Calculated properties

r2SCAN+rVV10 and r2SCAN gives SrCaZnSb2 (Cmc2_1) an elastic constant (C11) of 99.3 GPa, an elastic constant (C12) of 35.9 GPa, an elastic constant (C13) of 25.0 GPa, an elastic constant (C22) of 78.8 GPa, an elastic constant (C23) of 19.6 GPa and an elastic constant (C33) of 57.0 GPa.

r2SCAN gives Ba4AgIn2 (I4/mmm) an electrons per atom (filled shells, In 5p) of 3.1 and a band centre from the Fermi level (filled shells, In 5p) of -0.82 eV.

r2SCAN+rVV10 predicts that CuAl(001) (C2/m) on a BaHfN2(001) (P4/nmm) substrate has a shortest distance across of 1.95 Å and an interface dipole of 3.58 eV.

r2SCAN gives WCo5 (P-62m) a mean Bader charge (W) of 0.63 e and a mean Bader charge (Co) of -0.13 e.

r2SCAN predicts that LiRhS4 (P21/c) has a rms displacement at 298 K (Li, a) of 0.120 Å, a rms displacement at 298 K (Li, b) of 0.119 Å, a rms displacement at 298 K (Li, c) of 0.112 Å, a rms displacement at 298 K (Rh, a) of 0.064 Å, a rms displacement at 298 K (Rh, b) of 0.060 Å and a rms displacement at 298 K (Rh, c) of 0.060 Å.

HSE06 predicts that SnNb3S6 (P6322) has a computed band gap of 0.00 eV.

r2SCAN+U gives pyrochlore Y2Mn2O7 a rms displacement along one axis at 298 K (Y) of 0.072 Å, a rms displacement along one axis at 298 K (Mn) of 0.051 Å and a rms displacement along one axis at 298 K (O) of 0.067 Å.

r2SCAN+rVV10 with HSE06 band edges predicts that the Tl2BeF4(001) (Pnma)/MoS2(0001) (P6_3/mmc) interface has a valence offset (film less substrate) of -1.19 eV and a conduction offset (film less substrate) of 2.43 eV.

r2SCAN predicts that Tl2Mn2InS6 (C2/m) has a site moments (Mn) of 3.50 μB and a site moments (In) of 0.03 μB.

r2SCAN gives pyrochlore Lu2Ru2O7 a nearest neighbours (Ru–O) of 1.99 Å and a nearest neighbours (Lu–O) of 2.18 Å.

r2SCAN gives Sc2HfCo (Pnma) a computed band gap of 0.00 eV.

In the lab, SrSi (Cmcm) shows a density of 3.47 g/cm³ (CrB type (CaSi isotype), single crystal, X-ray density). r2SCAN gives CrB-type SrSi (Cmcm) a shear modulus of 33.6 GPa, a Young's modulus of 81.4 GPa, a Poisson ratio of 0.21, a density of 3.47 g/cm³, a hydrostatic bulk modulus of 46.6 GPa and a universal anisotropy index of 0.26.